Compound & Symmetry & Case & Theory & Energy relative to the unstrained cell [meV/atom] & Mean in-plane stress, positive in tension [GPa] \\
\hline
rutile-type RuO$_2$ & - & under biaxial strain of +3% in the (110) plane & GFN1-xTB (tight binding) & 18.34 & 8.787 \\
Pd2Cl5F3 & Cm & -2.4% biaxial strain in the (001) plane & DFT-PBEsol & 4.896 & -1.806 \\